{"formula": "Sr2CuTeO6", "sg": "No. 87", "xc": "r²SCAN+U+rVV10", "net magnetic moment [μB per formula unit]": 0.00}
{"formula": "Co7Ni", "sg": "Fm-3m", "xc": "BEEF-vdW", "net magnetic moment [μB per formula unit]": 12.21}